First-principles data

phonons alone in PBEsol, with the spins held in order, at 300 K gives cubic Laves phase Fe$_{2}$Hf an electron-phonon resistivity ρ$_{e}$-ph at T = 300 K of 19.89 uOhm cm and an electronic mean free path ℓ (300 K, phonon scattering only) of 6.0 nm.

phonons alone in PBEsol, with the spins held in order, at 300 K predicts that D03 Fe$_{3}$Ge has an electron-phonon resistivity ρ$_{e}$-ph at T = 300 K of 11.14 uOhm cm and an electronic mean free path ℓ (300 K, phonon scattering only) of 14.9 nm.